DFT results

When MgCd4Se5 (space group I-4) is calculated with r2SCAN+rVV10, the vibrational entropy (50 K) is 77 J/(mol K), the vibrational entropy (100 K) is 174 J/(mol K), the vibrational entropy (200 K) is 316 J/(mol K), the vibrational entropy (298 K) is 409 J/(mol K), the vibrational entropy (600 K) is 579 J/(mol K) and the vibrational entropy (1000 K) is 705 J/(mol K). When NiCuSi (space group P63/mmc) is calculated with r²SCAN, the energy above hull is 51 meV/atom, the cohesive energy is 4.68 eV/atom, the states at Fermi level is 0.23 per eV per atom, the unenhanced Sommerfeld coefficient is 1.59 mJ/(mol K²) and the density is 7.44 g/cm³. When Fe3CoAl6 (space group P4/mmm) (double counting: fixed, bands: pbesol, kelvin: 600) is calculated with PBEsol+DMFT at 600 K with a fixed double counting, the magnetic ions' share of the states at the poorer edge of the gap by DMFT, taken as 0 if there is no gap or a wide band sets it is 0.00 % and the electronic heat capacity coefficient by DMFT is 42 mJ/(mol K²). We ran r2SCAN+rVV10 on Ba2MnSe4 (space group Pnma) and found that its energy above hull is 84 meV/atom, its cohesive energy is 4.27 eV/atom, its states at Fermi level is 0.28 per eV per atom, its unenhanced Sommerfeld coefficient is 4.62 mJ/(mol K²) and its density is 5.32 g/cm³. When TaNbW2 (space group Fm-3m) is calculated with PBEsol+DMFT, the electronic heat capacity coefficient γ is 6.500 mJ/(mol K²). When BaPd2Cu3 (space group P6/mmm) is calculated with r²SCAN, the energy above hull is 88 meV/atom, the cohesive energy is 3.89 eV/atom, the states at Fermi level is 0.29 per eV per atom, the unenhanced Sommerfeld coefficient is 4.08 mJ/(mol K²) and the density is 8.48 g/cm³. We ran r²SCAN on MnFe2Ni (space group I4/mmm) and found that its energy above hull is 146 meV/atom, its cohesive energy is 4.30 eV/atom, its states at Fermi level is 0.64 per eV per atom, its unenhanced Sommerfeld coefficient is 6.04 mJ/(mol K²) and its density is 7.96 g/cm³. When NiTi3S6 (space group R-3) is calculated with r²SCAN, the vibrational entropy (50 K) is 14 J/(mol K), the vibrational entropy (100 K) is 62 J/(mol K), the vibrational entropy (200 K) is 171 J/(mol K), the vibrational entropy (298 K) is 255 J/(mol K), the vibrational entropy (600 K) is 419 J/(mol K) and the vibrational entropy (1000 K) is 544 J/(mol K). We ran r²SCAN on NaAg3O2 (space group Ibam) and found that its vibrational entropy (50 K) is 34.2 J/(mol K), its vibrational entropy (100 K) is 79.8 J/(mol K), its vibrational entropy (200 K) is 148.2 J/(mol K), its vibrational entropy (298 K) is 198.0 J/(mol K), its vibrational entropy (600 K) is 295.2 J/(mol K) and its vibrational entropy (1000 K) is 370.2 J/(mol K). We ran r²SCAN on Pd2PtCu3 (space group Cmmm) and found that its energy above hull is 16 meV/atom, its cohesive energy is 4.39 eV/atom, its states at Fermi level is 0.55 per eV per atom, its unenhanced Sommerfeld coefficient is 7.80 mJ/(mol K²), its density is 12.44 g/cm³ and its formation energy with spin-orbit coupling is -0.123 eV/atom. In the lab, As (R-3m) shows a cohesive energy of 302.5 kJ/mol (enthalpy of atomisation) and a Sommerfeld coefficient of 0.19 mJ/(mol K²) (low-temperature calorimetry). In the lab, As (rhombohedral, R-3m) shows a density of 5780 kg/m³. When body-centered cubic arsenic (As) is calculated with r²SCAN, the energy above hull is 623 meV/atom, the cohesive energy is 2.25 eV/atom, the states at Fermi level is 0.52 per eV per atom, the unenhanced Sommerfeld coefficient is 1.21 mJ/(mol K²) and the density is 6.62 g/cm³. When Tm3Ru2Ge3 (space group Cmcm) is calculated with r²SCAN, the energy above hull is 0.0 meV/atom, the states at Fermi level is 0.35 per eV per atom, the unenhanced Sommerfeld coefficient is 6.56 mJ/(mol K²) and the density is 9.99 g/cm³.